Simulation summary

crystal  symmetry  theory  remark  result
monoclinic tungsten sulfide WS₄  #4  r2SCAN+rVV10  -  unit cell volume (20 atoms) 443.0 Å³
trigonal yttrium silver selenide YAgSe₂  #156  PET-OMAD-S (machine-learned potential)  -  unit cell volume 101.0 Å³; number of formula units Z 1
CaCN2  R-3m  r2SCAN meta-GGA  -  unit cell volume (hexagonal axes) 174.7 Å³; number of atoms in the cell 12; volume per atom 14.56 Å³
rhombohedral Ca₂Mg₂Pd₆Pt₃Al₆  #166  DFT (PBE)  -  unit cell volume (hexagonal axes, 57 atoms) 985.0 Å³
monoclinic zirconium vanadium selenide Zr₂VSe₆  #12  vdW-DF2  -  unit cell volume (Z = 2) 494.8 Å³
orthorhombic Ag₂PbGeTe₄  #40  DFT (PBEsol)  -  unit cell volume (32 atoms) 952.6 Å³
Tl2AgBSe4  P-1  r2SCAN+rVV10  -  unit cell volume 398.7 Å³; number of atoms in the cell 16; volume per atom 24.92 Å³
scheelite zirconium germanate  -  r2SCAN meta-GGA  -  unit cell volume (Z = 4) 252.2 Å³; volume per atom 10.51 Å³
tetragonal PdTl₅Pb₂ intermetallic  #87  DFT (PBEsol)  -  unit cell volume (Z = 4) 865.9 Å³; volume per atom 27.06 Å³
hexagonal SrAgBi intermetallic  #186  MACE-MPA-0 (machine-learned potential)  -  unit cell volume (6 atoms) 180.3 Å³
trigonal sodium indium chloride NaInCl₃  #162  r2SCAN+rVV10  -  unit cell volume 307.3 Å³; number of atoms in the cell 10
infinite-layer SrCuO₂  #123  DFT-LDA  -  unit cell volume (Z = 1) 50.25 Å³
Sr2H2ClBr  P4mm  DFT-LDA  -  unit cell volume (6 atoms) 114.8 Å³; volume per atom 19.13 Å³
tetragonal Sr₄PBiO  #107  vdW-DF-cx  -  unit cell volume (Z = 2) 403.5 Å³
CdInGaTe4  P222  PBEsol+D3(BJ)  -  unit cell volume 220.1 Å³; number of formula units Z 1; volume per atom 31.45 Å³
monoclinic strontium magnesium lead nitride SrMg₃PbN₄  #8  PET-OMat-S (machine-learned potential)  -  unit cell volume 271.5 Å³; number of formula units Z 2
V7Pd  I4/mmm  DFT (PBEsol)  -  unit cell volume (Z = 2) 209.3 Å³
ErSi  Cmcm  r2SCAN meta-GGA  -  unit cell volume 166.6 Å³; number of formula units Z 4
rhombohedral gallium germanium telluride  #166  vdW-DF3-opt2  -  unit cell volume (hexagonal axes, 18 atoms) 505.3 Å³
ThPo2Br2  C2/m  PET-MAD-S 1.6 (machine-learned potential)  -  unit cell volume (Z = 4) 728.8 Å³
orthorhombic CuSc₂O₃(TeO₃)  #57  r2SCAN+rVV10  -  unit cell volume 490.8 Å³; number of formula units Z 4
orthorhombic lithium chromium titanium oxide Li₂CrTiO₄  #74  r2SCAN meta-GGA  -  unit cell volume (Z = 4) 283.2 Å³; volume per atom 8.850 Å³
Pb2AuBr6  P21/c  r2SCAN+rVV10  -  unit cell volume 538.9 Å³; number of formula units Z 2
tetragonal cesium iron fluoride Cs₂FeF₅  #123  r2SCAN+rVV10  -  unit cell volume 169.3 Å³; number of atoms in the cell 8
monoclinic Zn₃Cd₂S₂Te₃  #8  Stillinger-Weber (force field)  -  unit cell volume 535.0 Å³; number of formula units Z 2
monoclinic Cd₂Si₂PSb₂As  #5  HSE06 hybrid DFT  -  unit cell volume 419.5 Å³; number of formula units Z 2
MgAu8  P-62m  r2SCAN meta-GGA  -  unit cell volume 314.8 Å³; number of atoms in the cell 18
beta-FeSe  P4/nmm  r2SCAN+rVV10  -  unit cell volume (Z = 2) 84.04 Å³
rhombohedral titanium niobium aluminum carbide TiNb₂AlC₃  #160  MACE-MPA-0 (machine-learned potential)  -  unit cell volume (hexagonal axes, 21 atoms) 248.4 Å³
triclinic Cs₂As₆Te  #1  r2SCAN+rVV10  -  unit cell volume (9 atoms) 345.5 Å³
Na2TlIrF6  R3  r2SCAN meta-GGA  -  unit cell volume (hexagonal axes) 439.5 Å³; number of atoms in the cell 30
SrNi2As2  I4/mmm  HSE06 hybrid DFT  doubtful: it relaxed to a cell whose proportions differ from the given one's by over 8%  unit cell volume (10 atoms) 174.3 Å³; volume per atom 17.43 Å³